Within r2SCAN, CaIrGa (Imma) is found to have a nearest neighbours (Ir–Ga) of 2.64 Å and a nearest neighbours (Ca–Ir) of 2.96 Å.

Within HSE06, PbFe2S4 (I4/m, no. 87) is found to have a net moment of 0.00 μB/atom.

Within r2SCAN, Zr6Rh7Ga16 (Fm-3m) is found to have an absorption of a small sphere in water (400 to 700 nm) of 14 μm²/μm³ and an absorption of a small sphere in water (700 to 1350 nm) of 5.4 μm²/μm³.

ZnCl2 (Pna21) was studied in r²SCAN+rVV10, where its elastic constant (C11) equals 32.8 GPa, its elastic constant (C12) equals 13.1 GPa, its elastic constant (C13) equals 7.2 GPa, its elastic constant (C22) equals 20.6 GPa, its elastic constant (C23) equals 7.6 GPa and its elastic constant (C33) equals 37.3 GPa.

Within r2SCAN, Zr3PdCu2Al3 (P-62m, no. 189) is found to have an interband ε2 (0.5 eV) of 40, an interband ε2 (0.75 eV) of 43, an interband ε2 (1 eV) of 37, an interband ε2 (1.25 eV) of 35, an interband ε2 (1.5 eV) of 27 and an interband ε2 (2 eV) of 20.

YAg3Ga3 (P21/m, no. 11) was studied in r2SCAN, where its states at the Fermi level equals 0.32 per eV per atom.

Within r2SCAN, NiCu (R-3m) is found to have a density of states within about 0.4 eV of the Fermi level of 0.805 states/eV per atom, a spin polarisation near the Fermi level of -53.85 % and a largest spin moment on one atom of 0.694 μB.

Ba2VS4 (I4/mmm, no. 139) was studied in r²SCAN with spin–orbit coupling, where its spin magnetisation equals 0.07 T.